DFT results

According to r²SCAN, amorphous Te-Ge (32 at.% Ge, balance Te) (remark: a learned potential made the glass) has a static dielectric constant of 28.496.
At the r²SCAN+D3(BJ) level, Al$_4$InSb$_5$ in I$\bar{4}$m2, #119 shows a direction-averaged hole mass m$_h$ (harmonic mean) of 0.191 m_e.
According to r²SCAN, K2RbSc3Te6 in #8 (remark: doubtful) has an electron band mass of 0.75 m_e.
According to r²SCAN, MoWC$_2$ in P$\bar{6}$m2, #187 has a net magnetization of 0.00 Bohr magnetons per atom.
At the r²SCAN level, Ni2AuSn4 in R-3m shows a maximum phonon wavenumber of 211 cm-1, a ⟨ω$_{ph}$⟩ of 129 cm-1, a θ$_D$ (from mean phonon frequency) of 248 K, a largest gap in the phonon spectrum of 17 cm-1, a zero-point vibrational energy (ZPVE) of 24.1 meV atom⁻¹ and a specific heat at constant volume at 298 K of 0.213 kJ/(kg K).
According to r²SCAN, CsBa2Nb3O10 in P4/mmm has an average Cs Bader charge of 0.91 e, an average Ba Bader charge of 1.59 e, an average Nb Bader charge of 2.81 e and an average O Bader charge of -1.25 e.
According to r²SCAN+U+rVV10, Os$_2$CuF$_{12}$ in P$\bar{1}$, #2 has a volume of 12.6 A^3/atom.
According to r²SCAN, Y4CTe in C2/c has a net magnetization of 0.04 Bohr magnetons per atom.
At the r²SCAN+rVV10 level, Li$_2$KSbI$_6$ in R$\bar{3}$, #148 shows an occupied I 5p band center relative to the valence band maximum of -1.49 eV.
At the PBEsol level, Rh2AlSi2 in P-3m1 (on the lattice of Ni2AlSi2) shows a lowest Γ-point phonon frequency excluding acoustic modes (imaginary reported as negative) of 192.2 cm-1.
At the r²SCAN level, Rh$_5$Fe in C2/m, #12 shows an E$_{form}$ of -0.06 eV atom⁻¹.
At the MACE-MPA-0 (machine-learned potential) level, K$_2$TeO$_3$ in P321, #150 shows a lowest Γ-point phonon frequency excluding acoustic modes (imaginary reported as negative) of 56.64 cm-1.
At the r²SCAN level, ZrSnO4 in C2/c (at 600 K) shows a κ$_L$ ∥ a (within one 100 nm grain) of 3.5 W/(m K), a lattice thermal conductivity κ$_L$ of an individual 100 nm crystallite along the b axis of 2.3 W/(m K) and an intragranular κ$_{lat}$ along the c axis (grain size 100 nm) of 3.1 W/(m K).
At the r²SCAN level, Pd$_3$Y$_4$ in R$\bar{3}$m, #166 shows a computed E$_{gap}$ of 0.00 eV.
According to r²SCAN, the (210) face of RhCo$_2$ in Pnma, #62 has a surface formation energy of 2.36 J/m2.
According to r²SCAN, Pd$_8$NbHf$_3$ in C2/m, #12 (fixed NbV$_3$Pd$_8$ cell) (remark: without LO-TO splitting) has a highest Γ-point phonon frequency of 267 cm-1.